Calculated properties

Compound	Symmetry	Functional	Remark	Result
Ti<sub>3</sub>Ta<sub>2</sub>Cu<sub>5</sub>	P3m1	r2SCAN	-	conventional cell volume (10 atoms) 148.8 Å³
Mg<sub>2</sub>HgSSe<sub>2</sub>	P3m1	HSE06	-	conventional cell volume 156.9 Å³; number of formula units Z 1
MgSc<sub>2</sub>SiO<sub>6</sub>	P-6m2	SevenNet-0 (machine-learned potential)	-	conventional cell volume (Z = 1) 110.6 Å³; volume per atom 11.06 Å³
WRu2Al	P4/mmm	PBEsol	-	conventional cell volume 55.78 Å³; number of atoms in the cell 4
K<sub>2</sub>NaCuGeSi<sub>3</sub>	Pmn2<sub>1</sub>	r2SCAN	-	conventional cell volume 429.1 Å³; number of atoms in the cell 16
ZrNbN	P4/nmm	PET-OMat-S (machine-learned potential)	-	conventional cell volume (6 atoms) 87.60 Å³
Al	Fm-3m	SevenNet-l3i5 (machine-learned potential)	-	conventional cell volume (4 atoms) 65.87 Å³
MgTa<sub>3</sub>Fe<sub>8</sub>	R3m	r2SCAN	-	conventional cell volume (hexagonal axes, Z = 3) 481.3 Å³
Li<sub>3</sub>CuBr<sub>6</sub>	R3	HSE06	-	conventional cell volume (hexagonal axes, 30 atoms) 699.6 Å³
ScPtIn	P-62m	r2SCAN	-	conventional cell volume 174.7 Å³; number of atoms in the cell 9
FeGaPb	F-43m	PBEsol	not the ground state	conventional cell volume (12 atoms) 228.6 Å³; volume per atom 19.05 Å³
BaSnRhGe<sub>2</sub>	Fmm2	PBEsol	-	conventional cell volume 447.3 Å³; number of atoms in the cell 20; volume per atom 22.36 Å³
Zr3Al2	P42/mnm	r2SCAN+rVV10	-	conventional cell volume 406.8 Å³; number of atoms in the cell 20; volume per atom 20.34 Å³
HfV<sub>2</sub>N<sub>2</sub>	Immm	r2SCAN+SOC	-	conventional cell volume (10 atoms) 115.0 Å³; volume per atom 11.50 Å³
Sn2SiGeS4Se4	P1	MACE-MPA-0+D3(BJ) (machine-learned potential)	-	conventional cell volume 266.6 Å³; number of atoms in the cell 12
PtZrVTe6	Cm	r2SCAN+rVV10	doubtful	conventional cell volume (18 atoms) 509.2 Å³